Gd3YV4O16 (No. 21), temperature: 300, grain: 20, mass of: Y, mass: 157.2; Boltzmann equation in r2SCAN+U, with Y's mass set to 157.2 (remark: without scattering by spins); orientation-averaged phonon thermal conductivity at 300 K from the Boltzmann transport equation using r²SCAN+U and a modified mass for one element: 6.88 W/m·K; phonon thermal conductivity κ_ph in the best heat-conducting direction at 300 K with the mass of one atomic species altered (Boltzmann transport, r2SCAN with a Hubbard U correction): 7.58 W/m·K; lattice thermal conductivity along the least conductive direction at 300 K (BTE, r2SCAN+U, atomic mass of one element modified): 6.42 W/m·K; r²SCAN+U Boltzmann-transport phonon thermal conductivity anisotropy factor (maximum/minimum) at 300 K with one element's atomic mass altered: 1.18; average isotopically pure lattice thermal conductivity at 300 K (BTE, r2SCAN+U, atomic mass of one element modified): 6.90 W/m·K; a-axis lattice thermal conductivity at 300 K (BTE, r2SCAN+U, atomic mass of one element modified): 7.58 W/m·K
PtTiO4 (Cmmm), temperature: 300, mass of: Pt, mass: 47.9; Boltzmann equation in r2SCAN+U, with Pt's mass set to 47.9; orientation-averaged phonon thermal conductivity at 300 K from the Boltzmann transport equation using r²SCAN+U and a modified mass for one element: 26.98 W/m·K; phonon thermal conductivity κ_ph in the best heat-conducting direction at 300 K with the mass of one atomic species altered (Boltzmann transport, r2SCAN with a Hubbard U correction): 43.49 W/m·K; lattice thermal conductivity along the least conductive direction at 300 K (BTE, r2SCAN+U, atomic mass of one element modified): 17.50 W/m·K; r²SCAN+U Boltzmann-transport phonon thermal conductivity anisotropy factor (maximum/minimum) at 300 K with one element's atomic mass altered: 2.49; average isotopically pure lattice thermal conductivity at 300 K (BTE, r2SCAN+U, atomic mass of one element modified): 27.27 W/m·K; mean fractional linewidth ⟨Γ/ω⟩ at T = 300 K from the phonon BTE (r2SCAN+U, one element assigned a different mass): 1.62 %